DFT results

CdZnSSe (Cm) by PET-MAD-S 1.6+D3(BJ) (machine-learned potential) -> unit cell volume 565.5 Å³, number of atoms in the cell 24, volume per atom 23.56 Å³
TiSi$_4$C$_5$ (R3m) by DFT-PBE -> unit cell volume (hexagonal axes) 330.7 Å³, number of formula units Z 3, volume per atom 11.02 Å³
Rh2CuSb (I4/mmm) by r2SCAN+rVV10 -> unit cell volume (Z = 2) 115.6 Å³
La$_2$Au$_7$Zn$_{12}$ intermetallic (P$\bar{3}$) by DFT-r2SCAN -> unit cell volume 389.6 Å³, number of formula units Z 1
Zr$_9$MoCr$_3$Ni intermetallic (P6$_3$/mmc) by DFT-PBE -> unit cell volume 537.0 Å³, number of formula units Z 2
MgIn2Se4 (I-4) by PET-OMat-S+D3(BJ) (machine-learned potential) -> unit cell volume 389.8 Å³, number of formula units Z 2, volume per atom 27.84 Å³
Nb$_3$Ir intermetallic (Pm$\bar{3}$n) by MACE-MPA-0 (machine-learned potential) -> unit cell volume 138.9 Å³, number of atoms in the cell 8, volume per atom 17.37 Å³
MgHg$_4$SeTe$_4$ (Imm2) by DFT-r2SCAN -> unit cell volume 679.7 Å³, number of atoms in the cell 20
Ga$_4$GeSb$_2$Te (I$\bar{4}$2m) by DFT-r2SCAN -> unit cell volume 443.2 Å³, number of formula units Z 2
CuAlO2 (I-4m2) by DFT-r2SCAN -> unit cell volume 99.76 Å³, number of atoms in the cell 8
Cu2HgSnSeS2Te (Cm) by PET-OMAD-S (machine-learned potential) -> unit cell volume 378.1 Å³, number of atoms in the cell 16
Hf$_2$TeO$_6$ (C2/c) by r2SCAN+rVV10 -> unit cell volume 431.6 Å³, number of formula units Z 4
CuGa2AsSe2 (Cmc21) by DFT-r2SCAN -> unit cell volume (Z = 4) 539.6 Å³
hafnium zirconium tin selenide HfZrSnSe$_6$ (P312) by HSE06+D3(BJ) -> unit cell volume 219.1 Å³, number of formula units Z 1
Ga$_2$Al$_4$N$_3$As$_3$ (P3m1) by DFT-PBEsol -> unit cell volume (Z = 1) 193.7 Å³, volume per atom 16.15 Å³
VCr$_5$RhNi intermetallic (Pmm2) by PET-OMat-S (machine-learned potential) -> unit cell volume (Z = 1) 96.75 Å³